Computed values

We ran r2SCAN+U on NiIrSbO6 in P42nm and found that its net spin moment is 0.00 Bohr magnetons per atom. When VZn5 in Cmmm, orthorhombic is calculated with DFT-r2SCAN, the net spin moment is 0.00 Bohr magnetons per atom. When KCd2Sb2 in I4/mmm, tetragonal is calculated with r2SCAN+rVV10, the net spin moment is 0.00 Bohr magnetons per atom. We ran r2SCAN+U on Sr4NiRuO8 in Cmmm, orthorhombic and found that its net spin moment is 0.29 Bohr magnetons per atom. When rock-salt MnN in Fm-3m is calculated with DFT-r2SCAN, the net spin moment is 0.00 Bohr magnetons per atom. We ran DFT-r2SCAN on CrFeIr2 in Pmmm, orthorhombic and found that its net spin moment is 0.00 Bohr magnetons per atom. We ran r2SCAN+rVV10 on Rb2Li2PaSe4 in C2/m, monoclinic and found that its net spin moment is 0.00 Bohr magnetons per atom. We ran DFT-r2SCAN on Cu56Au12Si9 in R-3, rhombohedral and found that its net spin moment is 0.00 Bohr magnetons per atom. We ran DFT-r2SCAN on K3CaF6 in P2_1/c, monoclinic and found that its net spin moment is 0.10 Bohr magnetons per atom. When Ba12TiO8(O2)6 in P4/nmm, tetragonal is calculated with DFT-r2SCAN, the net spin moment is 0.00 Bohr magnetons per atom. When Ga4Si in I4/m, tetragonal is calculated with DFT-r2SCAN, the net spin moment is 0.00 Bohr magnetons per atom. When Cs8AmO6 in R-3 is calculated with r2SCAN+rVV10, the net spin moment is 0.00 Bohr magnetons per atom. We ran r2SCAN+U on GdVF6 in Fm-3m, cubic and found that its net spin moment is 0.62 Bohr magnetons per atom. When TiCo2Cu in Fm-3m is calculated with DFT-r2SCAN, the net spin moment is 0.00 Bohr magnetons per atom. We ran r2SCAN+U+rVV10 on Ca3Fe2O5Cl2 in I4/mmm and found that its net spin moment is 0.00 Bohr magnetons per atom. When Ba5Pt in Pmma is calculated with DFT-r2SCAN, the net spin moment is 0.08 Bohr magnetons per atom. We ran r2SCAN+rVV10 on RbNpSeS in R3m, rhombohedral and found that its net spin moment is 1.00 Bohr magnetons per atom. We ran DFT-PBEsol on K2MnGeF6 in R-3, rhombohedral (+1% (0001) biaxial strain) and found that its net spin moment is 0.50 Bohr magnetons per atom. We ran DFT-r2SCAN on Ba2Sr3In2 in C2/m, monoclinic and found that its net spin moment is 0.01 Bohr magnetons per atom. When Fe5GaIn2 in P4/mmm (at 15 GPa) is calculated with DFT-r2SCAN, the net spin moment is 1.55 Bohr magnetons per atom. When VS in P2/c is calculated with r2SCAN+rVV10, the net spin moment is 0.00 Bohr magnetons per atom. We ran r2SCAN+rVV10 on MnC6N2H4Br2 in P2_1, monoclinic and found that its net spin moment is 0.00 Bohr magnetons per atom. When ordered CaSe0.5S0.5 in Pmmn, orthorhombic is calculated with DFT-r2SCAN, the net spin moment is 0.00 Bohr magnetons per atom. When Na2BaMnV2O8 in P-3, trigonal is calculated with r2SCAN+U (remark: the magnetic order is undecided), the net spin moment is 0.36 Bohr magnetons per atom.